Calculated properties

SrLaMnO<sub>4</sub> in I4mm, #107 was studied in HSE06, where its bandgap calculated with the HSE06 hybrid functional equals 0.15 eV.

LiCo<sub>3</sub>O<sub>5</sub> in P-1, #2 was studied in HSE06, where its bandgap calculated with the HSE06 hybrid functional equals 2.37 eV.